Simulation summary

Hf₆PtSb₂ (No. 189) by r²SCAN -> volume of the conventional unit cell (Z = 1) 190.4 Å³, volume per atom 21.16 Å³